Simulation summary

Compound, Symmetry, Theory, Result
LaOs4Sb12, Im-3, rev-vdW-DF2, volume of the unit cell 827.6 Å³; number of atoms in the cell 34; volume per atom 24.34 Å³
orthorhombic perovskite barium titanium oxide, -, r2SCAN+rVV10, unit-cell volume (Z = 2) 128.3 Å³
columbite-type stannic oxide, -, LAK, cell volume 145.6 Å³; number of formula units Z 4
PtTe, R3̄m, LDA, "cell volume V (hexagonal axes, 12 atoms) 265.8 Å³; volume per atom 22.15 Å³"
Na₂BaNBr, P4/mmm, PBEsol, unit cell volume 123.3 Å³; number of formula units Z 1
Sr₂HfTiO₆, P4/m, PBEsol, conventional cell volume 126.8 Å³; number of formula units Z 1; volume per atom 12.68 Å³
SrLaPSe, R3m, MS2, unit cell volume (hexagonal axes) 351.6 Å³; number of formula units Z 3; volume per atom 29.30 Å³
SrLaFe₂O₅, P4/mmm, PET-OMat-S (machine-learned potential), unit cell volume 122.8 Å³; number of formula units Z 1
Sc₄AsSe₃, P3̄m1, r2SCAN, unit cell volume 163.9 Å³; number of atoms in the cell 8
Mo₄AlGeC₂, P6̄m2, optPBE-vdW, conventional cell volume (Z = 1) 108.6 Å³; volume per atom 13.57 Å³
BaHfO2S, P4/mmm, MACE-MPA-0 (machine-learned potential), cell volume V (Z = 1) 91.52 Å³
In2AlSb3, I-4m2, PET-OMat-S (machine-learned potential), unit cell volume 411.4 Å³; number of formula units Z 2
Bi₂S₂Te, I4/mmm, LDA, conventional cell volume 262.3 Å³; number of formula units Z 2
NbS2H, R3m, HSE06+D3(BJ), cell volume (hexagonal axes) 167.9 Å³; number of formula units Z 3
CuCoBr₄, P4̄2c, r2SCAN+rVV10, unit cell volume 330.8 Å³; number of atoms in the cell 12
Sr₂ZnAg₄Ga₃, P4̄m2, PBEsol, unit cell volume (10 atoms) 211.6 Å³; volume per atom 21.16 Å³